r2SCAN with spin–orbit coupling predicts that hole carriers in MgPSe2S (C2/m) has a Seebeck coefficient at 600 K (doping 1e+18 per cm³) of 663 μV/K, a Seebeck coefficient at 600 K (doping 1e+19 per cm³) of 465 μV/K, a Seebeck coefficient at 600 K (doping 1e+20 per cm³) of 269 μV/K and a Seebeck coefficient at 600 K (doping 1e+21 per cm³) of 90 μV/K.
HSE06 with spin–orbit coupling predicts that n-type conduction in Li4NH (I4_1/a) has a Seebeck coefficient at 600 K (doping 1e+18 per cm³) of -502 μV/K, a Seebeck coefficient at 600 K (doping 1e+19 per cm³) of -308 μV/K, a Seebeck coefficient at 600 K (doping 1e+20 per cm³) of -145 μV/K and a Seebeck coefficient at 600 K (doping 1e+21 per cm³) of -117 μV/K.
r2SCAN with spin–orbit coupling predicts that holes in InOF (Fddd) has a Seebeck coefficient at 600 K (doping 1e+18 per cm³) of 680 μV/K, a Seebeck coefficient at 600 K (doping 1e+19 per cm³) of 483 μV/K, a Seebeck coefficient at 600 K (doping 1e+20 per cm³) of 298 μV/K and a Seebeck coefficient at 600 K (doping 1e+21 per cm³) of 165 μV/K.
r2SCAN with spin–orbit coupling gives hole carriers in Ba3Zn2As4 (C2/m) (remark: The undoped crystal's own electrons and holes change the coefficient by 10 μV/K or more up to 10²⁰ per cm³ at 300 K, up to 10²⁰ at 600 K and up to 10²⁰ at 900 K, and the second set's often at heavier doping and lower temperature too. Those values, of which some even have their sign reversed, hang on the overlap, and on giving electrons and holes the same relaxation time. r2SCAN can close a real gap. HSE06 gives these bands no gap) a Seebeck coefficient at 600 K (doping 1e+18 per cm³) of -11 μV/K, a Seebeck coefficient at 600 K (doping 1e+19 per cm³) of -9 μV/K, a Seebeck coefficient at 600 K (doping 1e+20 per cm³) of 10 μV/K and a Seebeck coefficient at 600 K (doping 1e+21 per cm³) of 22 μV/K.
HSE06 with spin–orbit coupling predicts that hole carriers in HfOSe (P2_13) has a Seebeck coefficient at 600 K (doping 1e+18 per cm³) of 610 μV/K, a Seebeck coefficient at 600 K (doping 1e+19 per cm³) of 412 μV/K, a Seebeck coefficient at 600 K (doping 1e+20 per cm³) of 221 μV/K and a Seebeck coefficient at 600 K (doping 1e+21 per cm³) of 77 μV/K.
r2SCAN with spin–orbit coupling predicts that hole carriers in Sr7H12Cl2 (P-6) has a Seebeck coefficient at 600 K (doping 1e+18 per cm³) of 788 μV/K, a Seebeck coefficient at 600 K (doping 1e+19 per cm³) of 590 μV/K, a Seebeck coefficient at 600 K (doping 1e+20 per cm³) of 392 μV/K and a Seebeck coefficient at 600 K (doping 1e+21 per cm³) of 194 μV/K.
HSE06 with spin–orbit coupling gives holes in Na2Ca(SO4)2 (C2/c) (remark: The holes are so heavy that they may hop rather than move in bands, which the calculation assumes) a Seebeck coefficient at 600 K (doping 1e+18 per cm³) of 813 μV/K, a Seebeck coefficient at 600 K (doping 1e+19 per cm³) of 615 μV/K, a Seebeck coefficient at 600 K (doping 1e+20 per cm³) of 416 μV/K and a Seebeck coefficient at 600 K (doping 1e+21 per cm³) of 218 μV/K.
r2SCAN with spin–orbit coupling gives n-type conduction in h-BN (P6_3/mmc) a Seebeck coefficient at 600 K (doping 1e+18 per cm³) of -574 μV/K, a Seebeck coefficient at 600 K (doping 1e+19 per cm³) of -376 μV/K, a Seebeck coefficient at 600 K (doping 1e+20 per cm³) of -190 μV/K and a Seebeck coefficient at 600 K (doping 1e+21 per cm³) of -66 μV/K.
HSE06 with spin–orbit coupling predicts that hole carriers in Ba4MgSi2N6 (Fddd) has a Seebeck coefficient at 600 K (doping 1e+18 per cm³) of 764 μV/K, a Seebeck coefficient at 600 K (doping 1e+19 per cm³) of 565 μV/K, a Seebeck coefficient at 600 K (doping 1e+20 per cm³) of 367 μV/K and a Seebeck coefficient at 600 K (doping 1e+21 per cm³) of 169 μV/K.
HSE06 with spin–orbit coupling predicts that electrons in Zn2Mo3O8 (P63mc) (remark: The electrons are so heavy that they may hop rather than move in bands, which the calculation assumes) has a Seebeck coefficient at 600 K (doping 1e+18 per cm³) of -826 μV/K, a Seebeck coefficient at 600 K (doping 1e+19 per cm³) of -627 μV/K, a Seebeck coefficient at 600 K (doping 1e+20 per cm³) of -428 μV/K and a Seebeck coefficient at 600 K (doping 1e+21 per cm³) of -227 μV/K.
HSE06 with spin–orbit coupling gives hole carriers in NbGa3 (I4/mmm) a Seebeck coefficient at 600 K (doping 1e+18 per cm³) of -1 μV/K, a Seebeck coefficient at 600 K (doping 1e+19 per cm³) of -1 μV/K, a Seebeck coefficient at 600 K (doping 1e+20 per cm³) of 1 μV/K and a Seebeck coefficient at 600 K (doping 1e+21 per cm³) of 26 μV/K.
r2SCAN with spin–orbit coupling predicts that n-type conduction in CdInSbSe (R3m) (remark: The undoped crystal's own electrons and holes change the coefficient by 10 μV/K or more up to 10¹⁸ per cm³ at 300 K, up to 10¹⁹ at 600 K and up to 10¹⁹ at 900 K, and the second set's often at heavier doping and lower temperature too. Those values hang on the gap, and on giving electrons and holes the same relaxation time. r2SCAN usually makes a gap too narrow. HSE06 gives these bands a gap of 0.18 eV) has a Seebeck coefficient at 600 K (doping 1e+18 per cm³) of -36 μV/K and a Seebeck coefficient at 600 K (doping 1e+19 per cm³) of -100 μV/K.